Simulation summary

1. PdGaRhO6 [P42nm]: r2SCAN+SOC μ_orb of Pd (spins ∥ c) 0.007 Bohr magnetons, orbital magnetic moment of palladium with spins along the a axis 0.004 Bohr magnetons, orbital magnetic moment of rhodium with spins along the a axis 0.022 Bohr magnetons
2. ZrCoNiAl [F-43m]: r2SCAN+SOC orbital magnetic moment of zirconium with spins along the a axis -0.005 Bohr magnetons, orbital magnetic moment of cobalt with spins along the a axis 0.044 Bohr magnetons, orbital magnetic moment of nickel with spins along the a axis 0.033 Bohr magnetons
3. ordered Ta₀.₅Nb₀.₅Fe₂ [F-43m]: r2SCAN+SOC orbital magnetic moment of tantalum with spins along the a axis 0.016 Bohr magnetons, orbital magnetic moment of niobium with spins along the a axis -0.016 Bohr magnetons, orbital magnetic moment of iron with spins along the a axis 0.045 Bohr magnetons